Calculated properties

[PET-OMat-S (machine-learned potential)] C54-titanium disilicide, Mg_Si, 1 in 24: substitutional energy = 1.45 eV
[r²SCAN+rVV10] monolayer PbI2 on PtTe: Wad (unrelaxed) = 0.215 J/m^2, vertical separation dz at the interface = 3.643 Å, contact work function = 4.788 eV, vacuum level shift on adding the 2D layer = -0.076 eV
[r2SCAN meta-GGA] BiGaSbO₆ in P3̄1c: V/N = 12.3 Å³ per atom
[optB88-vdW] Mg6Ir2Rh, (0001) film, about 8 Å thick (on the ordered crystal's own axes): mean density of states in a window of roughly ±0.2 eV centred on EF = 0.428 states/eV per atom
[r2SCAN meta-GGA] Rb₃In₃RhO₈ in R3̄m: distance to the convex hull = 16 meV atom⁻¹, cohesive energy Ec = 4.09 eV/atom, ρ_calc = 5.79 g/cm³
[r²SCAN+rVV10] Bi₂In₄S₉ in P2₁/m: vibrational free energy F_vib at T = 50 K = 33 meV atom⁻¹, vibrational free energy F_vib at T = 100 K = 28 meV atom⁻¹, vibrational free energy F_vib at T = 200 K = 8 meV atom⁻¹, vibrational free energy F_vib at T = 298 K = -23 meV atom⁻¹, vibrational free energy F_vib at T = 600 K = -160 meV atom⁻¹, vibrational free energy F_vib at T = 1000 K = -400 meV atom⁻¹
[r2SCAN meta-GGA] ZnAl₄As₄S in R3m: softest optical mode frequency at q = 0 (negative if unstable) = 53.41 cm-1
[r2SCAN meta-GGA] scheelite lutetium orthovanadate: average linear thermal expansion coefficient at 1000 K = 8.3 10⁻⁶/K, average linear thermal expansion coefficient at 1300 K = 8.3 10⁻⁶/K